Calculated properties

SrCu2O2 [I41/amd] / PBE / cell volume (20 atoms) 304.0 Å³
Na4Ni5O10 [P-1] / r²SCAN+U / cell volume 192.8 Å³ / number of formula units Z 1